First-principles data

crystal; symmetry; method; Sommerfeld coefficient γ [mJ/(mol K²)]
O5RuW; Amm2, no. 38; PBEsol+DMFT; 5.775